crystal; space group; functional; result
InAlN2; P-4m2; optB88-vdW; "volume of the unit cell 53.07 Å³; number of atoms in the cell 4"
Cd3Zn2S3Te2; R3m; r²SCAN; "volume of the unit cell (hexagonal axes) 798.9 Å³; number of formula units Z 3; volume per atom 26.63 Å³"
CaSn2O5; Cmcm; r²SCAN; "volume of the unit cell 456.0 Å³; number of atoms in the cell 32"
Te5Se; C2; PET-OMAD-S+D3(BJ) (machine-learned potential); volume of the unit cell (12 atoms) 338.4 Å³
Y2AlN; C2/m; HSE06; "volume of the unit cell 160.4 Å³; number of formula units Z 2"
Ta2Sr2Ba4O11; Cm; HSE06; "volume of the unit cell 654.4 Å³; number of atoms in the cell 38; volume per atom 17.22 Å³"
Cu2Mg3P2S; P4/mmm; r²SCAN; volume of the unit cell (Z = 1) 126.9 Å³
Sn4SSe2Te; P4/mmm; LDA; "volume of the unit cell 209.2 Å³; number of formula units Z 1"
SnCdSe2; C2/m; r²SCAN; volume of the unit cell (Z = 2) 199.9 Å³
Ir5RhV2; P4/mmm; r²SCAN; "volume of the unit cell 110.1 Å³; number of formula units Z 1"
VGe2; I4/mmm; r²SCAN; volume of the unit cell (6 atoms) 86.81 Å³
PdKH4; P4/mmm; r2SCAN+rVV10; "volume of the unit cell 64.50 Å³; number of atoms in the cell 6"
Pb2SrBaO6; Cmmm; SevenNet-0 (machine-learned potential); "volume of the unit cell (20 atoms) 320.0 Å³; volume per atom 16.00 Å³"
GeTe; Cmcm; r2SCAN+rVV10; "volume of the unit cell 246.5 Å³; number of atoms in the cell 8"
B2 ScMg; -; PET-MAD-S 1.6 (machine-learned potential); "volume of the unit cell 46.71 Å³; number of formula units Z 1"
Al4GaP5; Imm2; PET-MAD-S 1.6 (machine-learned potential); "volume of the unit cell 409.4 Å³; number of formula units Z 2"
Bi2Au3K3; C2/m; r2SCAN+rVV10; "volume of the unit cell (Z = 4) 1051 Å³; volume per atom 32.85 Å³"
Ru2SiGe; P-3m1; r²SCAN; "volume of the unit cell 156.4 Å³; number of formula units Z 3; volume per atom 13.03 Å³"
Ca2IrInN; P4/mmm; rev-vdW-DF2; volume of the unit cell (5 atoms) 99.54 Å³
InHf3N; Cmcm; PBEsol; "volume of the unit cell 347.0 Å³; number of formula units Z 4"
2H-WS2; P63/mmc; r2SCAN+D4; volume of the unit cell (6 atoms) 109.3 Å³
CdZr3; Pm-3m; PBE; volume of the unit cell (Z = 1) 88.76 Å³
CuTi5HfTe2; Amm2; HSE06; volume of the unit cell (18 atoms) 324.3 Å³
FeBiO3; P4mm; rev-vdW-DF2; "volume of the unit cell 65.53 Å³; number of atoms in the cell 5"
Au3Ag9Pd2Mg2; Amm2; r²SCAN; "volume of the unit cell (32 atoms) 543.7 Å³; volume per atom 16.99 Å³"
La4Ac; Cmcm; r2SCAN+rVV10; "volume of the unit cell 1510 Å³; number of atoms in the cell 40"
RbO; P63/mmc; MACE-MPA-0 (machine-learned potential); "volume of the unit cell (8 atoms) 181.5 Å³; volume per atom 22.69 Å³"
PtRhRu; Pmmn; r²SCAN; "volume of the unit cell (6 atoms) 84.90 Å³; volume per atom 14.15 Å³"
ZnAuGe; F-43m; vdW-DF3-opt1; volume of the unit cell (12 atoms) 224.3 Å³
NdSbTe; P4/nmm; MACE-MPA-0 (machine-learned potential); "volume of the unit cell 181.2 Å³; number of formula units Z 2"
Co4NaS4; I4/m; r²SCAN; "volume of the unit cell 320.2 Å³; number of formula units Z 2"
Ag2KP; Fddd; r2SCAN+rVV10; "volume of the unit cell 943.4 Å³; number of atoms in the cell 32; volume per atom 29.48 Å³"